{"formula": "YCr₂O₆", "sg": "P3̄1m", "xc": "r2SCAN+U", "lightness in the CIE L*a*b* color space": 48, "CIELAB a* (+ red, − green)": 3, "b* value": 5, "C* value in CIELAB color space": 6}
{"formula": "Ba₄PI₄Br", "sg": "C2/m", "case": "-1.6% biaxial strain in the (100) plane", "xc": "r²SCAN", "lowest zone-center optical phonon frequency (negative if imaginary) [cm-1]": 18.64, "average electronic part of the relative permittivity": 3.850, "long-wavelength refractive index n∞ averaged over polarisation directions": 1.962}